| crystal | symmetry | case | method | remark | result |
|---|---|---|---|---|---|
| La3Ir2Cu4 | C2/m | - | r²SCAN | - | energy above the convex hull 44 meV atom⁻¹; cohesive energy 5.02 eV/atom; electronic density of states at the Fermi level N(EF) 0.47 per eV per atom; band-structure Sommerfeld coefficient γ_band 9.99 mJ/(mol K²); calculated density 9.32 g/cm3; spin-orbit-corrected formation energy per atom -0.385 eV/atom |
| HfPd8Sn2 | C2/m, No. 12 | - | r²SCAN | - | energy above the convex hull 76 meV atom⁻¹; cohesive energy 4.73 eV/atom; electronic density of states at the Fermi level N(EF) 0.45 per eV per atom; band-structure Sommerfeld coefficient γ_band 11.8 mJ/(mol K²); calculated density 11.69 g/cm3; spin-orbit-corrected formation energy per atom -0.572 eV/atom |
| MgTiRhPd | F-43m, No. 216 | - | r²SCAN | - | energy above the convex hull 81 meV atom⁻¹; cohesive energy 4.67 eV/atom; electronic density of states at the Fermi level N(EF) 0.70 per eV per atom; band-structure Sommerfeld coefficient γ_band 6.64 mJ/(mol K²); calculated density 7.77 g/cm3 |
| Mn4OF6 | P4_2/nmc, No. 137 | - | r2SCAN+U | - | S_vib at 50 K 16 J/(mol K); S_vib at 100 K 72 J/(mol K); S_vib at 200 K 187 J/(mol K); S_vib at 298 K 277 J/(mol K); S_vib at 600 K 454 J/(mol K); S_vib at 1000 K 592 J/(mol K) |
| La2NiGe3 | P6/mmm, No. 191 | - | r²SCAN | - | energy above the convex hull 0.0 meV atom⁻¹; cohesive energy 4.90 eV/atom; electronic density of states at the Fermi level N(EF) 0.41 per eV per atom; band-structure Sommerfeld coefficient γ_band 5.82 mJ/(mol K²); calculated density 6.90 g/cm3 |
| Pt3Ni2Cu | P4/mmm, No. 123 | - | PBEsol+DMFT | - | linear specific heat coefficient γ 41.382 mJ/(mol K²) |
| La2NiP2 | I4/mmm, No. 139 | - | PBEsol+DMFT | - | linear specific heat coefficient γ 1.705 mJ/(mol K²) |
| Mg3NTe2 | P4/nmm, No. 129 | - | PET-MAD, harmonic, on a structure that the potential relaxed and DFT didn't | - | upper edge divided by lower edge of the lowest-frequency gap in the phonon spectrum computed with a machine-learning force field (1 without a gap) 1.08; zero-point vibrational energy (ZPVE) from a machine-learning interatomic potential 40.1 meV atom⁻¹; vibrational entropy at 298 K from a machine-learning potential 196.2 J/(mol K) |
| Sc4Hf2Sn3N3 | C2/c, No. 15 | - | r²SCAN | - | energy above the convex hull 58 meV atom⁻¹; cohesive energy 5.74 eV/atom; electronic density of states at the Fermi level N(EF) 0.33 per eV per atom; band-structure Sommerfeld coefficient γ_band 9.2 mJ/(mol K²); calculated density 7.69 g/cm3; spin-orbit-corrected formation energy per atom -1.322 eV/atom |
| Ba3MgTaNbO9 | P3m1, No. 156 | - | r²SCAN | - | S_vib at 50 K 26 J/(mol K); S_vib at 100 K 93 J/(mol K); S_vib at 200 K 231 J/(mol K); S_vib at 298 K 342 J/(mol K); S_vib at 600 K 573 J/(mol K); S_vib at 1000 K 758 J/(mol K) |
| Zr2NiIr2CuAl2 | P-4m2, No. 115 | - | r²SCAN | - | energy above the convex hull 48 meV atom⁻¹; cohesive energy 5.92 eV/atom; electronic density of states at the Fermi level N(EF) 0.33 per eV per atom; band-structure Sommerfeld coefficient γ_band 6.24 mJ/(mol K²); calculated density 10.04 g/cm3; spin-orbit-corrected formation energy per atom -0.745 eV/atom |
| IrCo5 | P-62m | +3.6% shear strain between [1-100] and [0001] | PBEsol+DMFT | - | linear specific heat coefficient γ 68.10 mJ/(mol K²) |
| Fe2CoNi5 | Pbam, No. 55 | - | r²SCAN | - | energy above the convex hull 10 meV atom⁻¹; cohesive energy 4.78 eV/atom; electronic density of states at the Fermi level N(EF) 0.39 per eV per atom; band-structure Sommerfeld coefficient γ_band 7.36 mJ/(mol K²); calculated density 8.87 g/cm3 |
| Y8Pt3Te4S | R-3m, No. 166 | - | r2SCAN+rVV10 | - | energy above the convex hull 59 meV atom⁻¹; cohesive energy 5.68 eV/atom; electronic density of states at the Fermi level N(EF) 0.67 per eV per atom; band-structure Sommerfeld coefficient γ_band 25.1 mJ/(mol K²); calculated density 7.20 g/cm3; spin-orbit-corrected formation energy per atom -1.541 eV/atom |
| YAgSeS | P21 | - | r²SCAN | - | S_vib at 50 K 24.4 J/(mol K); S_vib at 100 K 62.4 J/(mol K); S_vib at 200 K 118.8 J/(mol K); S_vib at 298 K 156.0 J/(mol K); S_vib at 600 K 224.0 J/(mol K); S_vib at 1000 K 274.4 J/(mol K) |
| Cs5Nb2S4Br9 | Immm, No. 71 | - | r2SCAN+rVV10 | - | S_vib at 50 K 184 J/(mol K); S_vib at 100 K 402 J/(mol K); S_vib at 200 K 688 J/(mol K); S_vib at 298 K 872 J/(mol K); S_vib at 600 K 1210 J/(mol K); S_vib at 1000 K 1462 J/(mol K) |
| TiCr2 | Fd-3m | +1.2% uniaxial strain along [111] | PBEsol+DMFT | - | linear specific heat coefficient γ 4.497 mJ/(mol K²) |
| CaMgSi (calcium magnesium silicide) | P4/nmm, No. 129 | - | r2SCAN, quasi-harmonic to first order, at constant pressure, with the electrons' part, if any | - | heat capacity at constant pressure at 300 K (r2SCAN) 70.2 J/(mol K) |
| KCuMnSe3 | P2_1/m, No. 11 | - | r²SCAN | - | energy above the convex hull 17 meV atom⁻¹; cohesive energy 3.38 eV/atom; electronic density of states at the Fermi level N(EF) 0.39 per eV per atom; band-structure Sommerfeld coefficient γ_band 5.46 mJ/(mol K²); calculated density 4.68 g/cm3 |
| Ta2C | Pbcn | - | PBEsol+DMFT at 600 K with a fixed double counting | - | smaller of the magnetic-ion shares of the valence and conduction band edge states in DMFT, taken as 0 when no gap exists or a wide band sets it 0.00 %; electronic heat capacity coefficient by DMFT 2.28 mJ/(mol K²) |
| a-Ni50B38Ta12 | - | - | r²SCAN | a learned potential made the glass | density of states N(EF) 0.48 per eV per atom; bare band specific-heat coefficient γb 1.3 ×10⁻⁴ k_B/K per atom |
| Ca2Fe2Ge2C | C2/m | - | r²SCAN | - | energy above the convex hull 103 meV atom⁻¹; cohesive energy 4.45 eV/atom; electronic density of states at the Fermi level N(EF) 0.21 per eV per atom; band-structure Sommerfeld coefficient γ_band 3.43 mJ/(mol K²); calculated density 4.83 g/cm3 |
| La4Sb3As | Pm-3m, No. 221 | - | PBEsol | - | orientation-averaged linear thermal expansion coefficient αL(300 K) 10.72 ppm/K; Grüneisen coefficient at a temperature of 300 K 1.547; heat capacity at constant pressure (300 K) 197.52 J/(mol K); S(298.15 K) 339.84 J/(mol K) |
| Ba3CaRu2O9 | P-3m1 | - | r²SCAN | - | S_vib at 50 K 28 J/(mol K); S_vib at 100 K 99 J/(mol K); S_vib at 200 K 238 J/(mol K); S_vib at 298 K 351 J/(mol K); S_vib at 600 K 584 J/(mol K); S_vib at 1000 K 766 J/(mol K) |
| Ca(SCN)2 (calcium thiocyanate) | C2/c, No. 15 | - | r²SCAN | - | isochoric molar heat capacity at 50 K 33.6 J/(mol K); isochoric molar heat capacity at 100 K 74.2 J/(mol K); isochoric molar heat capacity at 200 K 110.6 J/(mol K); isochoric molar heat capacity at 298 K 128.8 J/(mol K); isochoric molar heat capacity at 600 K 151.2 J/(mol K); isochoric molar heat capacity at 1000 K 162.4 J/(mol K) |
| non-crystalline 34.2In2O3-36.2SiO2-29.5GeO2 (mol%) | - | - | r2SCAN+rVV10 | a learned potential made the glass | S_vib at T = 300 K 2.30 k_B per atom; zero point energy EZP 77.8 meV atom⁻¹ |
| La2CuZn7 | P-4m2, No. 115 | - | r²SCAN | - | energy above the convex hull 30 meV atom⁻¹; cohesive energy 2.53 eV/atom; electronic density of states at the Fermi level N(EF) 0.59 per eV per atom; band-structure Sommerfeld coefficient γ_band 13.8 mJ/(mol K²); calculated density 6.97 g/cm3 |
| PdSe2 | C2/c | - | r²SCAN | - | S_vib at 50 K 12.3 J/(mol K); S_vib at 100 K 38.1 J/(mol K); S_vib at 200 K 79.5 J/(mol K); S_vib at 298 K 107.4 J/(mol K); S_vib at 600 K 158.1 J/(mol K); S_vib at 1000 K 196.2 J/(mol K) |
| Y2PtAgGa4 | Amm2, No. 38 | - | r²SCAN | - | energy above the convex hull 39 meV atom⁻¹; cohesive energy 4.28 eV/atom; electronic density of states at the Fermi level N(EF) 0.26 per eV per atom; band-structure Sommerfeld coefficient γ_band 4.96 mJ/(mol K²); calculated density 8.45 g/cm3; spin-orbit-corrected formation energy per atom -0.755 eV/atom |
| Co9ZnGa2 | P4/mmm, No. 123 | under an applied pressure of 8 GPa | PBEsol+DMFT | - | linear specific heat coefficient γ 128.9 mJ/(mol K²) |
| CaN2 (calcium diazenide) | I4/mmm, No. 139 | - | r²SCAN | - | S_vib at 50 K 2.7 J/(mol K); S_vib at 100 K 14.4 J/(mol K); S_vib at 200 K 42.9 J/(mol K); S_vib at 298 K 65.4 J/(mol K); S_vib at 600 K 110.1 J/(mol K); S_vib at 1000 K 146.1 J/(mol K) |
| MgSc2Rh | P4/mmm, No. 123 | - | PBEsol+DMFT | - | linear specific heat coefficient γ 7.292 mJ/(mol K²) |